Calculated properties

MgAu5As in P4/mmm, Va_Mg^0 defect, 28-atom cell by r2SCAN → average outward relaxation of the first-neighbor shell around the defect -0.035 Å, largest atomic shift in the host crystal 0.043 Å
AcCuSbH in P3m1 by r2SCAN → closest Cu–H contact distance 1.67 Å, closest Ac–H contact distance 2.60 Å, closest Cu–Sb contact distance 2.63 Å
CaHfV2O8 in I-4m2, at 600 K by r2SCAN → a-axis lattice thermal conductivity 2.5 W/m·K, κ_lat (b axis) 2.5 W/m·K, c-axis phonon thermal conductivity kph 3.0 W/m·K
Y4Ge3 in I-43d, (211) surface by r2SCAN → molecular H2 adsorption energy (DFT, r2SCAN) -0.18 eV